First-principles data

When ZrPtGe (P21/m) is calculated with PET-OMat-S (machine-learned potential), the volume of the conventional unit cell (Z = 2) is 107.9 Å³.
When Sr(OH)2 (Pnma) is calculated with DFT (PBE), the unit cell volume (20 atoms) is 242.4 Å³.
We ran rigid-ion Morse (force field) on ordered Mg0.5Zn0.5O (P4/mmm) and found that its volume of the conventional unit cell is 37.16 Å³, its number of atoms in the cell is 4 and its volume per atom is 9.290 Å³.
When InAl4As2Sb3 (Cm) is calculated with PET-OMAD-S+D3(BJ) (machine-learned potential), the conventional cell volume is 529.0 Å³ and the number of formula units Z is 2.
When B2 TiAu (Pm-3m) is calculated with EAM (force field), the cell volume (Z = 1) is 36.14 Å³.
When Nb6MoRu3 (P21/m) is calculated with DFT (r2SCAN), the conventional cell volume (Z = 2) is 326.4 Å³.
We ran PBE+U on NaBe3CoF9 (Cc) and found that its unit cell volume (Z = 4) is 701.7 Å³.
When Na3MoO4(OH) (Pnma) is calculated with hybrid DFT (HSE06), the unit cell volume (Z = 4) is 564.4 Å³.
We ran DFT (PBE) on LaPtSi (I41md) and found that its volume of the unit cell (Z = 4) is 268.1 Å³ and its volume per atom is 22.34 Å³.
When Cd4S3Se (Pc) is calculated with Stillinger-Weber (force field), the unit cell volume is 408.3 Å³ and the number of formula units Z is 2.
We ran DFT (r2SCAN) on Ba5Hf4O13 (I4/mmm) and found that its unit cell volume (44 atoms) is 665.8 Å³.
We ran DFT (PBEsol) on SrMg2H6 (P4/mmm) and found that its volume of the unit cell is 112.7 Å³, its number of formula units Z is 1 and its volume per atom is 12.53 Å³.
When InGa2B2Sb5 (R3m) is calculated with DFT (r2SCAN), the volume of the conventional unit cell (hexagonal axes, Z = 3) is 768.4 Å³ and the volume per atom is 25.61 Å³.
When GePbCSn (Pmm2) is calculated with DFT (r2SCAN), the unit-cell volume is 93.81 Å³ and the number of atoms in the cell is 4.
We ran r²SCAN+rVV10 on Ni6In5Sn (R32) and found that its volume of the unit cell (hexagonal axes) is 613.3 Å³, its number of formula units Z is 3 and its volume per atom is 17.04 Å³.
We ran PBE+D3(BJ) on InS (C2/m) and found that its conventional cell volume is 183.0 Å³, its number of atoms in the cell is 8 and its volume per atom is 22.87 Å³.
When CaMg2Te3 (P-3m1) is calculated with DFT (PBEsol), the unit cell volume is 164.8 Å³ and the number of atoms in the cell is 6.
We ran r²SCAN+D3(BJ) on zincblende aluminum phosphide (F-43m) and found that its volume of the unit cell is 162.7 Å³, its number of atoms in the cell is 8 and its volume per atom is 20.34 Å³.
When Ho3FeB7 (Cmcm) is calculated with DFT (r2SCAN), the unit-cell volume is 489.7 Å³ and the number of atoms in the cell is 44.
We ran DFT (r2SCAN) on Mg2CdP2 (P-3m1) and found that its unit cell volume (Z = 2) is 199.9 Å³.
We ran DFT (r2SCAN) on GaAlPAs (R3m) and found that its unit cell volume (hexagonal axes) is 258.6 Å³ and its number of formula units Z is 3.
When CsNaMg2As2 (P4mm) is calculated with hybrid DFT (HSE06), the unit-cell volume is 175.5 Å³ and the number of formula units Z is 1.
We ran DFT (PBEsol) on MgPbSnS3 (P3m1) and found that its volume of the unit cell is 134.4 Å³ and its number of formula units Z is 1.
We ran WC on Ba2CoZnO2S2 (P3m1) and found that its cell volume V (Z = 1) is 163.7 Å³ and its volume per atom is 20.47 Å³.